P-4m2 InGaSb2(100) [zincblende (110)] on I-42d AgInS2(101)
functional: r2SCAN+rVV10
W_sep: 0.75 J/m²
d_min (film–substrate): 2.55 angstrom
interface dipole potential: -0.85 eV

film of PbZrO3(001) [Pbam] on Al2O3(100) [C2/m]
functional: r2SCAN+rVV10
W_sep: 1.83 J/m²
d_min (film–substrate): 1.92 angstrom
interface dipole potential: -1.23 eV

film of CoGa(110) [Pm-3m] on SrO(100) [Fm-3m]
functional: r2SCAN+rVV10
remark: this method failed a lab check: work of separation
W_sep: 0.781 J/m²

Pm-3m YPd3(110) on Pm-3m ScPt(110), fit 3
functional: r2SCAN+rVV10
W_sep: 3.14 J/m²
d_min (film–substrate): 2.44 angstrom
work function difference (film minus the substrate): 0.787 eV

film of Hf2Si(001) [I4/mcm] on TiS3(10-1) [P2_1/m]
functional: r2SCAN+rVV10
remark: this method failed a lab check: work of separation
W_sep: 4.30 J/m²

film of Co2FeAl(110) [Fm-3m] on ZnSnP2(110) [I-42d]
functional: r2SCAN+rVV10
remark: this method failed a lab check: work of separation
W_sep: 2.62 J/m²

Pnma YAlO3(100) on Ia-3 Y2O3(110), fit 2
functional: r2SCAN+rVV10
W_sep: 1.84 J/m²
d_min (film–substrate): 2.19 angstrom
interface dipole potential: 1.37 eV

film of Ta4AlC3(0001) [P6_3/mmc] on Au(110) [Fm-3m], coincidence cell 4
functional: r2SCAN+rVV10
W_sep: 3.91 J/m²
d_min (film–substrate): 2.72 angstrom
work function difference (film minus the substrate): -0.167 eV